When La5Ni4 intermetallic (C2/m, monoclinic) is calculated with r2SCAN, the resistivity × MFP, worst axis is 25.8 ×10⁻¹⁶ Ω m².
We ran r2SCAN on barium iron rhodium arsenide (BaFeRhAs2) (I-4m2, tetragonal) and found that its resistivity × MFP, worst axis is 31.5 ×10⁻¹⁶ Ω m².
When Co4Ni3Pt intermetallic (Pmma, orthorhombic) is calculated with r2SCAN, the resistivity × MFP, worst axis is 11.5 ×10⁻¹⁶ Ω m² and the degree of transport spin polarisation is 58 %.
We ran r2SCAN+rVV10 on copper scandium telluride (Cu2ScTe3) (P21/m, monoclinic) and found that its resistivity × MFP, worst axis is 114 ×10⁻¹⁶ Ω m².
When AgZnGaAl2 intermetallic (P21/m, monoclinic) is calculated with r2SCAN, the resistivity × MFP, worst axis is 14.5 ×10⁻¹⁶ Ω m².
When nickel palladium antimonide (NiPd3Sb2) (Cmc21, orthorhombic) is calculated with r2SCAN, the resistivity × MFP, worst axis is 25.6 ×10⁻¹⁶ Ω m².
When Ta3Ru4 intermetallic (Pnma, orthorhombic) is calculated with r2SCAN, the resistivity × MFP, worst axis is 46.1 ×10⁻¹⁶ Ω m².
When HfAgZn14 (Amm2) is calculated with r2SCAN, the resistivity × MFP, worst axis is 18.9 ×10⁻¹⁶ Ω m².
We ran r2SCAN on Y2Ni3Si (P63/mmc) and found that its resistivity × MFP, worst axis is 24.6 ×10⁻¹⁶ Ω m².
We ran r2SCAN on Y3Co2Ge4 (C2/m) and found that its resistivity × MFP, worst axis is 47.1 ×10⁻¹⁶ Ω m².
We ran r2SCAN on Hf2GeSb (P63/mmc, hexagonal) and found that its resistivity × MFP, worst axis is 53.8 ×10⁻¹⁶ Ω m².
We ran r2SCAN on CaScPt2Ga2 intermetallic (P-3m1, trigonal) and found that its resistivity × MFP, worst axis is 19.1 ×10⁻¹⁶ Ω m².